First-principles data

| Formula | Space group | System | Method | Remark | Result |
|---|---|---|---|---|---|
| ordered Mg0.8Zn0.2O | C2/m, #12 | Li substituting for Zn (LiZn) | r²SCAN with HSE06 band edges | further charges may be stable | emission FWHM at 300 K for electron capture in charge state 0 0.71 eV |
| Hg2SnSe4 | I-4, #82 | at a temperature of 300 K | r²SCAN+rVV10 | - | κ_L along a in a single 100 nm grain 0.73 W m-1 K-1; grain-interior phonon thermal conductivity parallel to b at 100 nm grain size 0.73 W m-1 K-1; single-grain lattice thermal conductivity κ_l (c axis, 100 nm grain) 0.46 W m-1 K-1 |
| SrIrGa | P-6m2 | - | r²SCAN | - | ρλ product along the least favorable axis 28.3 ×10⁻¹⁶ Ω m² |
| SrHgGeSe4 | Ama2, #40 | P substituting for Se (PSe) (site 1 of 3), 1/16 substitution | r²SCAN | - | total spin moment per cell 1 μ_B; largest on-site spin moment 0.399 μ_B |
| Ga2SiO5(001) surface | I41/amd, #141 | - | r²SCAN | may be polar | E_surf 3.48 J m-2 |
| La3O4F | R-3m, #166 | - | r²SCAN | - | enthalpy of formation -3.70 eV/atom |
| Rb2KAu3Sb2 | R-3m, #166 | - | HSE | - | computed minimum direct band gap 1.71 eV; computed E_g^SOC 1.46 eV; computed SOC-corrected minimum direct gap 1.59 eV |
| PbCu6O2(SeO3)2Cl5 | C2/m, #12 | - | r²SCAN+rVV10 | - | nearest-neighbour Se–O distance 1.69 Å; nearest-neighbour Cu–O distance 1.89 Å; nearest-neighbour Cu–Cl distance 2.09 Å; nearest-neighbour Pb–O distance 2.41 Å |